Ce2Si2O7 (P21/c); r²SCAN+U; mean Ce Bader volume 18.0 Å³; mean Si Bader volume 2.8 Å³; mean O Bader volume 16.1 Å³